First-principles data

AuCu3-type ThIn3 (temperature: 1000, phases: crystal) was studied in r²SCAN, where its crystal volume V at T = 1000 K from ab initio MD equals 27.60 A^3/atom.